DFT results

| crystal | space group | functional | result |
|---|---|---|---|
| Cs₂InBi | I4₁cd | r2SCAN+rVV10 | unit cell volume 2968 Å³; number of formula units Z 16 |
| BaCa₄O₅ | C2/m | DFT-LDA | unit cell volume (20 atoms) 288.8 Å³; volume per atom 14.44 Å³ |
| Sc3TiN4 | Cmmm | DFT (PBEsol) | unit cell volume 169.0 Å³; number of formula units Z 2; volume per atom 10.56 Å³ |
| VCr₂ | I4/mmm | DFT (r2SCAN) | unit cell volume (Z = 2) 71.16 Å³ |
| Mg₅Pt₃ | I4/mcm | PET-OMAD-S (machine-learned potential) | unit cell volume (32 atoms) 551.0 Å³ |
| ScZrSi₂As₂ | P4mm | PET-MAD-S 1.6 (machine-learned potential) | unit cell volume (6 atoms) 109.7 Å³ |
| ThSbSe | P4/nmm | rev-vdW-DF2 | unit cell volume 159.3 Å³; number of formula units Z 2; volume per atom 26.55 Å³ |
| Fe₂Pt₈Co₅Ni | I4̄2m | EAM (force field) | unit cell volume (Z = 2) 410.6 Å³ |
| KNa2Nb3S9 | P3m1 | DFT (PBE) | unit cell volume (Z = 1) 356.7 Å³ |
| NaCaLuF₆ | P3 | DFT-LDA | unit cell volume (9 atoms) 100.5 Å³ |
| HfSiC2 | P63mc | PET-OMat-S (machine-learned potential) | unit cell volume (8 atoms) 106.8 Å³ |
| cubic strontium disilicide | - | DFT (PBE) | unit cell volume (12 atoms) 282.9 Å³; volume per atom 23.58 Å³ |
| Al₃AsSb₂ | Pmm2 | PET-OMat-S+D3(BJ) (machine-learned potential) | unit cell volume 322.5 Å³; number of atoms in the cell 12 |
| RhCu₂ | I4/mmm | DFT (PBE) | unit cell volume 76.85 Å³; number of atoms in the cell 6 |
| Cr₂F₉ | P1 | r2SCANh | unit cell volume 138.1 Å³; number of formula units Z 1 |
| Fe10O11 | P-1 | r2SCAN+U | unit cell volume 438.5 Å³; number of atoms in the cell 42 |